Computed values

Zr2RuPtSb2 [I-42d], at 600 K; r2SCAN; median mean free path of heat carriers: 34 nm; v_median of heat-carrying phonons: 2.5 km/s; median heat-carrier lifetime: 13 ps
bismuth arsenide [Fm-3m]; r2SCAN+rVV10; color coordinate L*: 98; CIELAB red-green coordinate a*: 0.00; colour coordinate b*: 0.00; chroma (C*_ab): 0.00
CaCo2Si2 [I4/mmm], +1.2% biaxial strain in the (001) plane; HSE06; lowest q = 0 optical phonon frequency ν_opt (minus sign if imaginary): 211.4 cm-1
Cs2NbI2Br4 [I4/mmm]; r2SCAN+rVV10; mean vibrational frequency: 89 cm-1; θ_D (from mean phonon frequency): 170 K; max. phononic bandgap width: 21 cm-1; ZPVE: 16.5 meV atom⁻¹; specific heat at constant volume at 298 K: 0.236 J/g·K
IGZO [P2/m], Si(Ga)–F(i), an ordered alloy; HSE06 (remark: Si_Ga–F_i(+2) can rearrange into a lower defect; Si_Ga–F_i can rearrange into a lower defect; the host may rearrange around Si_Ga–F_i(+2); shallow levels aren't counted); highest stable charge state: 2 e
C20H15N3O2 [P-1]; r2SCAN+rVV10 shifted to the HSE06 gap; energy at which direct absorption first reaches 1 per micrometre: 3.29 eV; calculated blueshift of the absorption onset from the bandgap: 0.03 eV; energy at which direct absorption first reaches 10 per micrometre: 3.66 eV; coefficient of direct absorption for 589 nm light: 0.00 per μm; photovoltaic efficiency limit of a 0.5 μm film from direct optical transitions: 2.1 %
W2TiCr3 [Amm2]; optB88-vdW; electronic density of states near the Fermi level (within about 0.2 eV): 0.549 states/eV per atom
cubic Laves phase GdFe2; PET-OMat (a learned potential that was trained on PBE), at its own relaxed structure and not DFT's; volume per atom: 15.9 A^3/atom
CsRbK4Bi2 [P-6m2]; r2SCAN+rVV10; absolute value of the nuclear quadrupole coupling constant of rubidium: 25.0 MHz; maximum rubidium nuclear quadrupole resonance (NQR) frequency: 12.5 MHz
Cu7O3 [P4/mmm]; r2SCAN; net magnetic moment μ: 0.00 μB per atom
Mn2WSe4 [P1], at 300 K; r2SCAN; cubic anharmonicity of the forces at classical thermal amplitudes as a percentage of the harmonic term: 19; 100 × τ_4ph⁻¹/τ_total⁻¹ for heat-carrying modes: 3; wave-like tunneling share of κ_L in percent: 3
La3GaO6 [Cmc2_1]; r2SCAN; E_f: -3.34 eV/atom